Simulation summary

compound & space group & functional & electron MFP at 300 K (r²SCAN, incl. SOC correction if any) [nm] & phonon contribution to the electrical resistivity at 300 K [μΩ·cm] \\
\hline
Li$_8$Cd$_3$ & R-3m, rhombohedral & phonons alone in r²SCAN, at 300 K & 6.1 & 20.00 \\